Simulation summary

When CaAmO(BO3) (#62) is calculated with r²SCAN, the Am atomic magnetic moment μ(Am) is 5.35 μ_B. We ran WC on CsSn2F5 (I4/mmm) and found that its elastic modulus C<sub>13</sub> is 15.57 GPa, its elastic modulus C<sub>33</sub> is 40.75 GPa, its elastic modulus C<sub>44</sub> is 8.02 GPa, its ν (Hill average) is 0.311, its polycrystalline longitudinal sound velocity is 3.362 km s⁻¹ and its polycrystalline transverse sound velocity is 1.761 km s⁻¹.